Calculated properties

crystal & symmetry & functional & result \\
\hline
rhombohedral Co2MoSi3 & R3m, no. 160 & MACE-MPA-0 (machine-learned potential) & volume of the unit cell (hexagonal axes) 249.0 Å³; number of formula units Z 3 \\
tetragonal Mg5Tl2In12Si5As4P20 & I-42m, no. 121 & DFT-r2SCAN & volume of the conventional unit cell 2338 Å³; number of formula units Z 2; volume per atom 24.35 Å³ \\
BeCN2 & P63mc & r2SCAN+rVV10 & unit-cell volume (8 atoms) 71.44 Å³ \\
trigonal BaSrPt2As2 & P-3m1, no. 164 & MACE-MPA-0 (machine-learned potential) & cell volume V 150.8 Å³; number of formula units Z 1 \\
hexagonal TiVS2 & P-6m2, no. 187 & DFT-r2SCAN & volume of the unit cell 58.92 Å³; number of formula units Z 1 \\
Mo4Rh3Pt & Fmm2 & SevenNet-l3i5 (machine-learned potential) & unit cell volume (32 atoms) 481.8 Å³ \\
TaPdIn & Cmcm & MACE-MPA-0 (machine-learned potential) & unit cell volume 213.1 Å³; number of atoms in the cell 12 \\
triclinic (C6H6O2)(C10H2N4) & P-1, no. 2 & r2SCAN+rVV10 & conventional cell volume 320.1 Å³; number of formula units Z 1 \\
monoclinic Au5Ag & C2/m, no. 12 & DFT-PBE & conventional cell volume 214.9 Å³; number of atoms in the cell 12 \\
InGa2N3 & Cc & r2SCANh & conventional cell volume 301.0 Å³; number of formula units Z 4; volume per atom 12.54 Å³ \\
tetragonal ordered HgS0.8Se0.2 & I-4m2, no. 119 & Stillinger-Weber (force field) & unit cell volume (20 atoms) 514.0 Å³; volume per atom 25.70 Å³ \\
trigonal Ba6PtAgIn & P312, no. 149 & DFT-r2SCAN & volume of the unit cell (Z = 1) 454.9 Å³ \\